DFT results

When Ag2Br13 (space group P-1) is calculated with r2SCAN+rVV10, the mean Bader basin volume (Ag) is 18.6 Å³ and the mean Bader basin volume (Br) is 30.9 Å³.

When CoV2S4 (space group C2/m) is calculated with DFT-r2SCAN, the mean Bader basin volume (Co) is 10.4 Å³, the mean Bader basin volume (V) is 9.3 Å³ and the mean Bader basin volume (S) is 21.1 Å³.

We ran DFT-r2SCAN on Y5IrCu4 (space group P4/mmm) and found that its mean Bader basin volume (Y) is 16.1 Å³, its mean Bader basin volume (Ir) is 28.2 Å³ and its mean Bader basin volume (Cu) is 24.5 Å³.

When CuCrHfS4 (space group Imma) is calculated with DFT-r2SCAN, the mean Bader basin volume (Cu) is 13.9 Å³, the mean Bader basin volume (Cr) is 9.9 Å³, the mean Bader basin volume (Hf) is 12.0 Å³ and the mean Bader basin volume (S) is 23.7 Å³.

We ran DFT-r2SCAN on Rh7Ge (space group Fm-3m) and found that its mean Bader basin volume (Rh) is 14.0 Å³ and its mean Bader basin volume (Ge) is 12.1 Å³.

When BaSr2O3 (space group P-3m1) is calculated with DFT-r2SCAN, the mean Bader basin volume (Ba) is 23.7 Å³, the mean Bader basin volume (Sr) is 17.4 Å³ and the mean Bader basin volume (O) is 17.5 Å³.

When Zn2MnAl3S8 (space group R-3m) is calculated with DFT-r2SCAN, the mean Bader basin volume (Zn) is 13.3 Å³, the mean Bader basin volume (Mn) is 10.0 Å³, the mean Bader basin volume (Al) is 4.6 Å³ and the mean Bader basin volume (S) is 25.3 Å³.

We ran DFT-r2SCAN on CsTl2AlF6 (space group R-3m) and found that its mean Bader basin volume (Cs) is 36.6 Å³, its mean Bader basin volume (Tl) is 29.5 Å³, its mean Bader basin volume (Al) is 3.0 Å³ and its mean Bader basin volume (F) is 14.6 Å³.